Calculated properties

| Crystal | Space group | Functional | Result |
|---|---|---|---|
| Sr2Pt4Si2AsP | I-4m2 | r2SCAN | volume of the conventional unit cell 376.4 Å³; number of atoms in the cell 20 |
| tetragonal Sr2Au3Zn5 | P-4m2, No. 115 | r2SCAN | volume of the conventional unit cell 209.7 Å³; number of formula units Z 1 |
| triclinic ordered NaCd0.5Zn1.5Al0.5Ga0.5Se4 | P1, No. 1 | r2SCAN | unit-cell volume (16 atoms) 407.8 Å³ |
| Sn2Se2S | Pm | r²SCAN+rVV10 | cell volume 250.7 Å³; number of atoms in the cell 10 |
| hexagonal NbSi2 | - | r²SCAN0 | volume of the unit cell (9 atoms) 128.6 Å³ |
| monoclinic La8RuIn2 | C2/m, No. 12 | r2SCAN | volume of the conventional unit cell (Z = 2) 697.0 Å³ |
| MgGeN2 | R-3m | PW91 | conventional cell volume (hexagonal axes, 12 atoms) 116.6 Å³; volume per atom 9.717 Å³ |
| rhombohedral ScSiO | R-3m, No. 166 | r2SCAN | unit cell volume (hexagonal axes) 265.0 Å³; number of atoms in the cell 18 |